Calculated properties

Within r²SCAN, the Hf3Si2–InGaAs2(001) interface is found to have a specific interfacial energy of 0.58 J/m².
Mg3Co4Ge3 (I4/mmm) was studied in r²SCAN (remark: the magnetic order is undecided), where its maximum local magnetic moment equals 2.20 μB, its magnetic polarization J equals 0.20 T, its magnitude of the spin polarization at the Fermi level equals 12 % and its E(lowest non-FM order) − E(FM) equals 1 meV per magnetic atom.
Within r²SCAN+rVV10, 4H SiC(11-20) on Pbcm TlF(100) is found to have an ideal work of separation of 0.565 J/m², a d_min (film–substrate) of 2.83 angstrom and an interface dipole potential of 1.54 eV.
Within r²SCAN+rVV10, Cs2NiVS4 (C2/c) is found to have a V–S nearest-neighbor distance of 2.16 angstrom, a Ni–S nearest-neighbor distance of 2.23 angstrom and a Cs–S nearest-neighbor distance of 3.45 angstrom.
Within r²SCAN, plutonium sesquioxide (Ia-3) is found to have a magnetic moment of 2.00 Bohr magnetons per atom.
NiPdZn6 (P4/mmm) was studied in r²SCAN, where its incompressibility equals 133 GPa.
Within HSE, K2ZnCl2Br2 (I4/mmm) (remark: doubtful: it includes the strain energy of another functional's geometry) is found to have an E_form of -1.62 eV atom⁻¹.
Within evGW0@PBEsol, Ca2PbBr6 (C2/m) (biaxially strained by +2.4% in the (001) plane) is found to have a calculated lowest direct bandgap of 5.066 eV.
Y6NiTe5 (C2/m) was studied in HSE, where its calculated Eg (with SOC) equals 0.00 eV.
ZnSnF4 (C2/c) was studied in r²SCAN, where its mean Bader charge on zinc atoms equals 1.50 e, its mean Bader charge on tin atoms equals 1.65 e and its mean Bader charge on fluorine atoms equals -0.79 e.
MnPdP (P-62m) was studied in r²SCAN, where its D(EF) equals 0.41 per eV per atom.
Within r²SCAN, Y10Sn3As3 (P-62m) is found to have a second-order elastic constant C11 of 145 GPa, a second-order elastic constant C12 of 49.7 GPa, a second-order elastic constant C13 of 35.2 GPa, a second-order elastic constant C33 of 114 GPa and a second-order elastic constant C44 of 44.7 GPa.
ZrCuAu (I4mm) was studied in r²SCAN, where its avg. Im ε_inter for λ from 800 to 2500 nm equals 28.
Within r²SCAN+U, CaZnFe(AsO4)2(O2) (P-1) is found to have a highest lattice vibrational frequency of 1190 cm-1, a ⟨ωph⟩ of 385 cm-1, a Debye characteristic temperature from the first moment of the phonon spectrum of 738 K, a widest phononic band gap of 231 cm-1, a zero-point vibrational energy (ZPVE) of 71.5 meV per atom and a cv at 298 K of 0.590 J g⁻¹ K⁻¹.
Within BEEF-vdW, a Ti atom occupying a W lattice site (Ti_W) in Co2WSi2 (I4/mmm) (1 out of 5) (remark: doubtful: it includes the strain energy of another functional's geometry) is found to have a ΔE_sub of -2.45 eV.
Sc2TeSe2 (Immm) (calculated at 300 K) was studied in r²SCAN+rVV10, where its wavenumber below which vibrational modes carry 50% of the heat current equals 54 cm-1 and its wavenumber below which vibrational modes carry 90% of the heat current equals 150 cm-1.